Computed values

compound & symmetry & theory & unit-cell volume [Å³] & number of atoms in the cell \\
\hline
SnZn₅S₆ & P3m1, no. 156 & MACE-MPA-0+D3(BJ) (machine-learned potential) & 252.7 & 12 \\